Calculated properties

TiScSb (space group #194) by r2SCAN+rVV10 → max. atomic moment 1.26 μ_B, spontaneous magnetization 0.00 T, absolute DOS spin polarization at E_F 0.00 %, energy change from FM to the most stable non-FM ordering -71 meV per magnetic atom
Ni₆Y₃N (space group #11) by DFT-r2SCAN (remark: the magnetic order is undecided) → max. atomic moment 0.09 μ_B, spontaneous magnetization 0.02 T, absolute DOS spin polarization at E_F 8 %, energy change from FM to the most stable non-FM ordering 1 meV per magnetic atom
Ca₅Si₃ (space group #193) by DFT-r2SCAN (remark: the magnetic order is undecided) → max. atomic moment 0.13 μ_B, spontaneous magnetization 0.02 T, absolute DOS spin polarization at E_F 0.00 %, energy change from FM to the most stable non-FM ordering 5 meV per magnetic atom
PdCu₃Si₄O₁₂ (space group #51) by r2SCAN+U+rVV10 → max. atomic moment 0.74 μ_B, spontaneous magnetization 0.00 T, energy change from FM to the most stable non-FM ordering -1 meV per magnetic atom
RuV2O5 (space group P-1) by r2SCAN+U → max. atomic moment 1.48 μ_B, spontaneous magnetization 0.28 T, absolute DOS spin polarization at E_F 100 %, energy change from FM to the most stable non-FM ordering -66 meV per magnetic atom
Sn₂InCo₃ (space group #187) by DFT-r2SCAN → max. atomic moment 1.24 μ_B, spontaneous magnetization 0.00 T, absolute DOS spin polarization at E_F 0.00 %, energy change from FM to the most stable non-FM ordering -56 meV per magnetic atom
Sr3ScInSb4 (space group P-4m2) by DFT-r2SCAN (remark: the magnetic order is undecided) → max. atomic moment 0.37 μ_B, spontaneous magnetization 0.00 T, absolute DOS spin polarization at E_F 0.00 %, energy change from FM to the most stable non-FM ordering -2 meV per magnetic atom
GaFeMn (space group #194) by DFT-r2SCAN → max. atomic moment 3.50 μ_B, spontaneous magnetization 1.75 T, absolute DOS spin polarization at E_F 70 %, energy change from FM to the most stable non-FM ordering 29 meV per magnetic atom
Ti₄Zr₄Fe₃Li₄Na₉O₂₇ (space group #150) by DFT-r2SCAN → max. atomic moment 3.55 μ_B, spontaneous magnetization 0.00 T, energy change from FM to the most stable non-FM ordering -395.4 meV per magnetic atom
SrCuAsF7 (space group P21/c) by DFT-r2SCAN (remark: the magnetic order is undecided) → max. atomic moment 0.76 μ_B, spontaneous magnetization 0.00 T, energy change from FM to the most stable non-FM ordering 0.0 meV per magnetic atom
Ni-diopside (NiCaSi₂O₆) by r2SCAN+U → max. atomic moment 1.73 μ_B, spontaneous magnetization 0.00 T, energy change from FM to the most stable non-FM ordering -2 meV per magnetic atom
RuPtCu₂O₅ (space group #10) by DFT-r2SCAN → max. atomic moment 0.74 μ_B, spontaneous magnetization 0.11 T, absolute DOS spin polarization at E_F 18 %
CoFeLu₂C₂ (space group #132) by DFT-PBEsol → max. atomic moment 0.96 μ_B, spontaneous magnetization 0.00 T, absolute DOS spin polarization at E_F 0.00 %, energy change from FM to the most stable non-FM ordering -10 meV per magnetic atom
Mn₂Sc (space group #63) by DFT-r2SCAN → max. atomic moment 3.37 μ_B, spontaneous magnetization 0.01 T, absolute DOS spin polarization at E_F 25 %
wolframite-type WMnO₄ by r2SCAN+U+rVV10 → max. atomic moment 4.16 μ_B, spontaneous magnetization 0.00 T, energy change from FM to the most stable non-FM ordering -6 meV per magnetic atom; vs experiment: ordered moment 4.42 μB (for Mn)
Gd3O4 (space group C2/m) by DFT-r2SCAN (remark: the magnetic order is undecided) → max. atomic moment 7.00 μ_B, spontaneous magnetization 0.15 T, absolute DOS spin polarization at E_F 28 %, energy change from FM to the most stable non-FM ordering -6 meV per magnetic atom